1. CaMg4Pd2 [P42/mnm]: r²SCAN bulk modulus B 56 GPa
2. hexagonal Ca2Zn2Sb2O [No. 194]: PET-OMAD-S (machine-learned potential) bulk modulus B 57 GPa
3. hexagonal SrMg6In4 [No. 187]: r²SCAN bulk modulus B 41 GPa
4. tetragonal Er2Pd2In [No. 127]: r²SCAN bulk modulus B 98 GPa
5. tetragonal BaPtZnSn2 [No. 129]: r²SCAN bulk modulus B 68 GPa
6. cubic ZrFe [No. 221]: r²SCAN bulk modulus B 122 GPa
7. tetragonal FeNi2 [No. 141]: MACE-MPA-0 (machine-learned potential) bulk modulus B 194 GPa
8. tetragonal Cu5AgP [No. 123]: r²SCAN bulk modulus B 135 GPa
9. hexagonal CaRh6Sn3Si [No. 187]: r²SCAN bulk modulus B 162 GPa
10. tetragonal VFe2Ni9 [No. 123]: r²SCAN bulk modulus B 221 GPa
11. tetragonal Ca2MgIn8 [No. 123]: r²SCAN bulk modulus B 41 GPa
12. tetragonal Mg2SnSiN4 [No. 121]: r²SCAN+rVV10 bulk modulus B 166 GPa
13. YScCr2O8 [I-4m2]: PET-OMat-S (machine-learned potential) bulk modulus B 128 GPa
14. hexagonal Zr3Pt2AuAl3 [No. 189]: r²SCAN bulk modulus B 157 GPa
15. tetragonal KNaMnH6 [No. 131]: GGA-PBEsol bulk modulus B 19 GPa
16. monoclinic Sc7C5 [No. 12]: r²SCAN bulk modulus B 129 GPa